| crystal | symmetry | functional | result |
|---|---|---|---|
| TiTa5C3 | R3 | hybrid DFT (HSE06) | conventional cell volume (hexagonal axes, 27 atoms) 367.1 Å³ |
| zinc-blende GaAs | F-43m | rev-vdW-DF2 | unit-cell volume 186.7 Å³; number of formula units Z 4 |
| ordered In0.75Al0.25P0.75As0.25 | Pm | PET-OMAD-S (machine-learned potential) | volume of the unit cell (8 atoms) 197.8 Å³; volume per atom 24.72 Å³ |
| Li3AuI4 | Pmn21 | r2SCAN+rVV10 | cell volume 513.1 Å³; number of atoms in the cell 16 |
| Li3Ce2ZrS6 | C2/m | DFT (r2SCAN) | cell volume (24 atoms) 502.3 Å³; volume per atom 20.93 Å³ |
| InGaAl2Sb4 | Cm | DFT (PBE) | volume of the unit cell 506.3 Å³; number of formula units Z 2; volume per atom 31.64 Å³ |
| Ta3MoTe8 | P-6m2 | optB88-vdW | unit-cell volume 342.5 Å³; number of atoms in the cell 12; volume per atom 28.54 Å³ |
| ordered In1.5Ga1.5Al2P3Bi2 | Cm | DFT (r2SCAN) | volume of the unit cell 1051 Å³; number of atoms in the cell 40 |